Formula  Symmetry  System  Method  Remark  Result
Hg₅Te₄Se  R3m  hole transport  r2SCAN + SOC  The undoped crystal's own electrons and holes change the coefficient by 10 μV/K or more up to 10¹⁹ per cm³ at 300 K, up to 10²⁰ at 600 K and up to 10²⁰ at 900 K, and the second set's often at heavier doping and lower temperature too. Those values, of which some even have their sign reversed, hang on the overlap, and on giving electrons and holes the same relaxation time. r2SCAN can close a real gap. HSE06 gives these bands no gap  Seebeck coefficient at 300 K and a carrier concentration of 1e+18 cm⁻³ 14 μV K⁻¹; Seebeck coefficient at 300 K and a carrier concentration of 1e+19 cm⁻³ 89 μV K⁻¹; Seebeck coefficient at 300 K and a carrier concentration of 1e+20 cm⁻³ 76 μV K⁻¹; Seebeck coefficient at 300 K and a carrier concentration of 1e+21 cm⁻³ 23 μV K⁻¹
Ba₂YGaTe₅  Cmc2₁  n-type carriers  r2SCAN + SOC  The undoped crystal's own electrons and holes change the coefficient by 10 μV/K or more up to 10¹⁸ per cm³ at 600 K and up to 10¹⁹ at 900 K, and the second set's often at heavier doping and lower temperature too. Those values hang on the gap, and on giving electrons and holes the same relaxation time. r2SCAN usually makes a gap too narrow. HSE06 gives these bands a gap of 0.82 eV  Seebeck coefficient at 300 K and a carrier concentration of 1e+18 cm⁻³ -352 μV K⁻¹; Seebeck coefficient at 300 K and a carrier concentration of 1e+19 cm⁻³ -175 μV K⁻¹; Seebeck coefficient at 300 K and a carrier concentration of 1e+20 cm⁻³ -67 μV K⁻¹
LaInSe2  Amm2  electrons  HSE06 + SOC  -  Seebeck coefficient at 300 K and a carrier concentration of 1e+18 cm⁻³ -513 μV K⁻¹; Seebeck coefficient at 300 K and a carrier concentration of 1e+19 cm⁻³ -319 μV K⁻¹; Seebeck coefficient at 300 K and a carrier concentration of 1e+20 cm⁻³ -137 μV K⁻¹; Seebeck coefficient at 300 K and a carrier concentration of 1e+21 cm⁻³ -32 μV K⁻¹
Sr₂CaAs₂  Ibam  hole transport  r2SCAN + SOC  -  Seebeck coefficient at 300 K and a carrier concentration of 1e+18 cm⁻³ 480 μV K⁻¹; Seebeck coefficient at 300 K and a carrier concentration of 1e+19 cm⁻³ 286 μV K⁻¹; Seebeck coefficient at 300 K and a carrier concentration of 1e+20 cm⁻³ 123 μV K⁻¹; Seebeck coefficient at 300 K and a carrier concentration of 1e+21 cm⁻³ 59 μV K⁻¹
Ba₃Sb₂O₆  P1̄  n-type carriers  r2SCAN + SOC  -  Seebeck coefficient at 300 K and a carrier concentration of 1e+18 cm⁻³ -652 μV K⁻¹; Seebeck coefficient at 300 K and a carrier concentration of 1e+19 cm⁻³ -454 μV K⁻¹; Seebeck coefficient at 300 K and a carrier concentration of 1e+20 cm⁻³ -256 μV K⁻¹; Seebeck coefficient at 300 K and a carrier concentration of 1e+21 cm⁻³ -61 μV K⁻¹
K(NH₃)₂NH₂  C222₁  n-type carriers  r2SCAN + SOC  -  Seebeck coefficient at 300 K and a carrier concentration of 1e+18 cm⁻³ -398 μV K⁻¹; Seebeck coefficient at 300 K and a carrier concentration of 1e+19 cm⁻³ -208 μV K⁻¹; Seebeck coefficient at 300 K and a carrier concentration of 1e+20 cm⁻³ -66 μV K⁻¹
AuInTe2  I-42m  holes  r2SCAN + SOC  -  Seebeck coefficient at 300 K and a carrier concentration of 1e+18 cm⁻³ 602 μV K⁻¹; Seebeck coefficient at 300 K and a carrier concentration of 1e+19 cm⁻³ 404 μV K⁻¹; Seebeck coefficient at 300 K and a carrier concentration of 1e+20 cm⁻³ 212 μV K⁻¹; Seebeck coefficient at 300 K and a carrier concentration of 1e+21 cm⁻³ 69 μV K⁻¹
(pentafluorophenyl)silver(I)  Cmcm  hole transport  r2SCAN + SOC  -  Seebeck coefficient at 300 K and a carrier concentration of 1e+18 cm⁻³ 549 μV K⁻¹; Seebeck coefficient at 300 K and a carrier concentration of 1e+19 cm⁻³ 352 μV K⁻¹; Seebeck coefficient at 300 K and a carrier concentration of 1e+20 cm⁻³ 169 μV K⁻¹; Seebeck coefficient at 300 K and a carrier concentration of 1e+21 cm⁻³ 37 μV K⁻¹
HfAl4C4  P-3m1  electrons  r2SCAN + SOC  The undoped crystal's own electrons and holes change the coefficient by 10 μV/K or more up to 10²⁰ per cm³ at 300 K, up to 10²¹ at 600 K and up to 10²¹ at 900 K, and the second set's often at heavier doping and lower temperature too. Those values, of which some even have their sign reversed, hang on the overlap, and on giving electrons and holes the same relaxation time. r2SCAN can close a real gap  Seebeck coefficient at 300 K and a carrier concentration of 1e+18 cm⁻³ 1 μV K⁻¹; Seebeck coefficient at 300 K and a carrier concentration of 1e+19 cm⁻³ 1 μV K⁻¹; Seebeck coefficient at 300 K and a carrier concentration of 1e+21 cm⁻³ -7 μV K⁻¹
vacancy-ordered double perovskite cesium hexaiodohafnate  -  hole transport  r2SCAN + SOC  -  Seebeck coefficient at 300 K and a carrier concentration of 1e+18 cm⁻³ 581 μV K⁻¹; Seebeck coefficient at 300 K and a carrier concentration of 1e+19 cm⁻³ 385 μV K⁻¹; Seebeck coefficient at 300 K and a carrier concentration of 1e+20 cm⁻³ 207 μV K⁻¹; Seebeck coefficient at 300 K and a carrier concentration of 1e+21 cm⁻³ 96 μV K⁻¹
layered perovskite strontium pyroniobate  Cmc2₁  hole transport  r2SCAN + SOC  -  Seebeck coefficient at 300 K and a carrier concentration of 1e+18 cm⁻³ 696 μV K⁻¹; Seebeck coefficient at 300 K and a carrier concentration of 1e+19 cm⁻³ 498 μV K⁻¹; Seebeck coefficient at 300 K and a carrier concentration of 1e+20 cm⁻³ 299 μV K⁻¹; Seebeck coefficient at 300 K and a carrier concentration of 1e+21 cm⁻³ 108 μV K⁻¹
half-Heusler DyNiBi  -  hole transport  HSE06 hybrid DFT  -  Seebeck coefficient at 300 K and a carrier concentration of 1e+18 cm⁻³ 424 μV K⁻¹; Seebeck coefficient at 300 K and a carrier concentration of 1e+19 cm⁻³ 235 μV K⁻¹; Seebeck coefficient at 300 K and a carrier concentration of 1e+20 cm⁻³ 81 μV K⁻¹; Seebeck coefficient at 300 K and a carrier concentration of 1e+21 cm⁻³ 21 μV K⁻¹